Simulation summary

formula  symmetry  case  method  remark  result
LiAlSiO<sub>4</sub>·H<sub>2</sub>O  No. 33  -  DFT-r2SCAN  -  static k value 6.0
(100) Mg1 N2 Ti1 surface  No. 227  -  DFT-r2SCAN  -  surface energy γ 1.21 J m-2
CsRb3Os2O8  P-3m1  -  DFT-r2SCAN  -  V<sub>zz</sub>(Cs) -18.4 ×10²¹ V/m²; (V<sub>xx</sub> − V<sub>yy</sub>)/V<sub>zz</sub> at the Cs site 0.01; absolute value of the nuclear quadrupole coupling constant of cesium 1.53 MHz; highest-frequency Cs NQR line 0.327 MHz
Na3Ca3InP4  P63mc  (11-20) surface, ending in Na (out of NaCa) over P, Ca (out of NaCa) and NaCaInP2  DFT-r2SCAN  -  vertical relaxation of surface sodium (negative towards the centre of the slab) -0.17 Å
NaLiO2  P63/mmc  -  DFT-PBEsol  -  lowest optical phonon frequency at Γ (imaginary shown as negative) 94.41 cm-1; average electronic part of the relative permittivity 2.769; directionally averaged long-wavelength refractive index 1.664
Mg1 Na2 Sn1  No. 194  -  DFT-r2SCAN  -  average phonon frequency of the Na atoms 135 cm-1; average phonon frequency of the Mg atoms 191 cm-1; average phonon frequency of the Sn atoms 91 cm-1
Al4 Eu1 Rh1 Si2  No. 123  -  DFT-r2SCAN  -  Re ε<sub>r</sub> at 633 nm wavelength 4.1; imaginary part of the dielectric function at 633 nm 22
Cr3 In1 Mg2 S8  No. 166  -  DFT-HSE06  -  theoretical bandgap energy 2.69 eV
Ag1 In1 Mg2 Se4  No. 8  -  r²SCAN+rVV10 and r²SCAN  signs depend on the cell's orientation  piezoelectric matrix element d<sub>31</sub> (strain-charge form) 8.7 pC/N; piezoelectric matrix element d<sub>32</sub> (strain-charge form) -1.7 pC/N; piezoelectric matrix element d<sub>33</sub> (strain-charge form) -4.0 pC/N; piezoelectric matrix element d<sub>35</sub> (strain-charge form) 1.3 pC/N
Al2 Pd8 Ta1  No. 71  -  DFT-r2SCAN  -  bulk modulus B 181 GPa
Cr1 Cu1 Li1 Mg1 O4  No. 10  -  r²SCAN+U  -  bulk modulus B 150 GPa
Bi2 Ca1 O6 Ti1  No. 146  -  DFT-r2SCAN  -  B/G 3.27; speed of sound (longitudinal) 4.05 km s⁻¹; transverse sound velocity 1.89 km s⁻¹; Debye velocity 2.13 km s⁻¹; Debye temperature (Θ<sub>D</sub>) 262 K; glass limit of κ<sub>lat</sub> 0.75 W/mK
FeNi<sub>3</sub>(100)/SrN<sub>2</sub>O<sub>6</sub>(100) Schottky contact  -  -  r²SCAN+rVV10 with HSE06 band edges  this method failed a lab check: a barrier's change between two metals on one substrate  Schottky barrier to the conduction band 1.01 eV; Schottky barrier to the valence band 4.77 eV
Cu1 Mg1 P1  No. 189  -  DFT-r2SCAN  -  V/N 14.6 Å^3/atom
C<sub>5</sub>H<sub>2</sub>Cl<sub>3</sub>N  No. 14  -  r²SCAN+rVV10  -  C–H nearest-neighbor distance 1.08 Å; C–N nearest-neighbor distance 1.32 Å; shortest C–C bond length 1.39 Å; C–Cl nearest-neighbor distance 1.72 Å
Ga2 Mg1 Sc2  No. 127  -  DFT-r2SCAN  -  absolute value of the nuclear quadrupole coupling constant of magnesium 2.78 MHz; highest-frequency Mg NQR line 0.833 MHz; V<sub>zz</sub>(Ga) 2.02 ×10²¹ V/m²; (V<sub>xx</sub> − V<sub>yy</sub>)/V<sub>zz</sub> at the Ga site 0.36; absolute value of the nuclear quadrupole coupling constant of gallium 8.36 MHz; highest-frequency Ga NQR line 4.27 MHz
Pt2 Rh7  No. 162  -  DFT-r2SCAN  -  electronic density of states N(E<sub>F</sub>) with SO coupling 1.50 per eV per atom; E<sub>coh</sub> with spin-orbit coupling 5.25 eV atom⁻¹
Cd1 Mg2 S2 Se4 Zn3  No. 1  -3% biaxial strain in the (100) plane  PET-OMat-S (machine-learned potential)  -  V/N 23.5 Å^3/atom
rhombohedral alite (Ca<sub>3</sub>SiO<sub>5</sub>)  -  V<sub>O</sub>  DD-RSH-CAM  further charges may be stable; The perfect crystal gains by a distortion that a defect or a carrier set off in another calculation, so it is probably unstable at 0 K, and these numbers are for the undistorted form  (+/2+) CTL above the VBM 4.74 eV; (+/2+) CTL below the CBM 2.35 eV; (0/+) CTL above the VBM 5.61 eV; donor ionization energy (0/+) 1.48 eV
Mg2 Nb2 Ni1 O8  No. 15  -  r²SCAN+U  -  ΔH<sub>f</sub> -2.78 eV atom⁻¹
Fe4 Ti1 Zn1  No. 216  -  PET-OMat-S (machine-learned potential)  -  lowest optical phonon frequency at Γ (imaginary shown as negative) 152.9 cm-1
P1 Sb3 Sn2 Zn2  No. 5  electrons in the conduction band  r²SCAN + SOC  The undoped crystal's own electrons and holes change the coefficient by 10 μV/K or more up to 10¹⁹ per cm³ at 600 K and up to 10¹⁹ at 900 K, and the second set's often at heavier doping and lower temperature too. Those values hang on the gap, and on giving electrons and holes the same relaxation time. r2SCAN usually makes a gap too narrow. HSE06 gives these bands a gap of 0.55 eV  S at carrier concentration 1e+18 cm⁻³ and T = 300 K -317 uV/K; S at carrier concentration 1e+19 cm⁻³ and T = 300 K -153 uV/K; S at carrier concentration 1e+20 cm⁻³ and T = 300 K -58 uV/K
C2 Ca1 Co1 Fe1  No. 119  -  DFT-r2SCAN  -  elastic modulus c<sub>11</sub> 353 GPa; elastic modulus c<sub>12</sub> 110 GPa; elastic modulus c<sub>13</sub> 60.3 GPa; elastic modulus c<sub>33</sub> 195 GPa; elastic modulus c<sub>44</sub> 35.4 GPa; elastic modulus c<sub>66</sub> 189 GPa
Fe2SiSe  Cmcm  -  DFT-PBEsol  -  magnetic moment 0.49 μ_B/atom